First-principles data

compound, space group, case, theory, remark, result
C5RuSe5, C2/c, under an applied pressure of 2 GPa, rVV10, -, hole mass (harmonic mean over directions) 0.969 m_e
MoRhPd, I4mm, -, r²SCAN, -, mean Bader basin volume (Mo) 13.2 Å³; mean Bader basin volume (Rh) 15.2 Å³; mean Bader basin volume (Pd) 15.6 Å³
SnRb3Br7, Cm, -, r²SCAN+rVV10, -, calculated least direct gap 1.96 eV; calculated band gap with spin-orbit coupling 1.89 eV
a-O63.64Zr18.18Al18.18, -, "In incorporated on the Al site (InAl), mean of the individual site values", r²SCAN, the same calculation in HSE06 failed its lab check; a learned potential made the glass, transition level above valence band (+1/0) 0.13 eV; transition level above valence band (0/-1) 3.92 eV; transition level above valence band (-1/-2) 3.09 eV; transition level above valence band (0/-2) 3.51 eV
Mg4TeSe3, R3m, "Te self-interstitial (Te_i), growth conditions giving the lowest defect formation energy", r²SCAN+rVV10 with HSE06 band edges, further charges may be stable, formation energy with Fermi level at valence band top (charge 0) 2.16 eV; formation energy with Fermi level at valence band top (charge -1) 4.39 eV
Cr3Ca3N5, P-1, -, r²SCAN, -, mean on site force constant (Ca) 109 N/m; mean on site force constant (Cr) 319 N/m; mean on site force constant (N) 175 N/m
Co3Ge, Cmcm, -, r²SCAN, -, "electrons per atom (filled shells, Co 3d) 7.9; band centre from the Fermi level (filled shells, Co 3d) -2.52 eV; electrons per atom (filled shells, Ge 4s) 1.4; band centre from the Fermi level (filled shells, Ge 4s) -10.11 eV; electrons per atom (filled shells, Ge 4p) 3.2; band centre from the Fermi level (filled shells, Ge 4p) -4.89 eV"
C8H4CuN4NiS4, P42/mmc, -, r²SCAN+rVV10, -, net magnetic moment 0.0 μB per atom
PbZrO3 (001) [Pbam] (distorted by relaxation) on top of Cu (100) [Fm-3m], -, -, r²SCAN+rVV10, it rests on a soft mode; this method missed its lab check, static permittivity of the film along the normal 89.0
vanadium(II) sulfide, P6_3/mmc, -, r²SCAN, -, mean Bader charge (V) 1.30 e; mean Bader charge (S) -1.30 e
ScAuS2, R-3m, -, r²SCAN, -, "rms displacement at 298 K (Au, c) 0.085 Å; rms displacement at 298 K (Au, perpendicular to c) 0.175 Å; rms displacement at 298 K (Sc, c) 0.120 Å; rms displacement at 298 K (Sc, perpendicular to c) 0.100 Å; rms displacement at 298 K (S, c) 0.084 Å; rms displacement at 298 K (S, perpendicular to c) 0.110 Å"
AlZnIrLa, R3m, -, r²SCAN, -, field gradient Vzz (La) -12.4 ×10²¹ V/m²; field gradient's asymmetry (La) 0.00; quadrupole coupling size (La) 62.0 MHz; highest NQR line (La) 13.3 MHz; field gradient Vzz (Zn) 6.10 ×10²¹ V/m²; field gradient's asymmetry (Zn) 0.00
K2BeF4, Pnma, -, r²SCAN, -, strongest infrared line 833 cm-1; strongest infrared line's intensity 457 km/mol; total infrared intensity 1821 km/mol; highest polar longitudinal frequency 907 cm-1
ScAuSr2O4, Imma, -, DD-RSH-CAM with spin-orbit coupling, -, calculated excess of the least direct gap over the band gap by DD-RSH-CAM 0.08 eV
SrHOI, P6_3mc, "under biaxial strain of -3% in the (0001) plane, other dimensions fixed", r²SCAN, -, lowest optical phonon at the zone centre (negative if imaginary) 33.27 cm⁻¹; mean electronic relative permittivity 3.385; long-wavelength refractive index (mean over directions) 1.840; birefringence (extraordinary less ordinary index) -0.012
PaAcSr2O6, P2_1/c, -, r²SCAN, -, "electrons per atom (filled shells, Pa 5f) 1.5; band centre from the valence band top (filled shells, Pa 5f) -1.32 eV; electrons per atom (filled shells, O 2p) 4.9; band centre from the valence band top (filled shells, O 2p) -1.51 eV"
Mg2SrBa3, P4mm, -, r²SCAN, -, formation energy 0.0 eV per atom
In5Zn2Hf4, P2/m, -, r²SCAN, -, colour CIELAB (L*) 78; colour CIELAB (a*) 0.00; colour CIELAB (b*) 1; colour CIELAB (C*) 1
MgCd2SeTe2, Imm2, -, r²SCAN-L, -, formation energy -0.8 eV per atom
Sr3Sc4O9, R3, -, r²SCAN, -, elastic constant (C11) 246 GPa; elastic constant (C12) 103 GPa; elastic constant (C13) 61.2 GPa; elastic constant (C33) 259 GPa; elastic constant (C44) 42.6 GPa; elastic constant (C14) -3.8 GPa
MgGdKTe3, Cmcm, -, r²SCAN+rVV10 shifted to the HSE06 gap, -, refractive index at 589 nm (along a) 2.86; refractive index at 589 nm (along b) 2.61; refractive index at 589 nm (along c) 2.75
Al2CuZr8, P4/mmm, -, r²SCAN, -, unscreened plasma energy of free electrons 2.74 eV; least unscreened plasma energy over polarisations 2.24 eV; lowest plasmon 15.25 eV; plasmonic quality −ε1/ε2 at 633 nm 0.09; sunlight absorbed by an opaque piece 38 %; daylight through a 10 nm film 19 %
CoY7S5, Cmcm, -, r²SCAN, -, net magnetic moment 0.0 μB per atom
AgTiF5, Immm, electrons, r²SCAN + spin-orbit coupling, -, Seebeck coefficient at 300 K (doping 1e+18 per cm³) -701 μV/K; Seebeck coefficient at 300 K (doping 1e+19 per cm³) -502 μV/K; Seebeck coefficient at 300 K (doping 1e+20 per cm³) -304 μV/K; Seebeck coefficient at 300 K (doping 1e+21 per cm³) -114 μV/K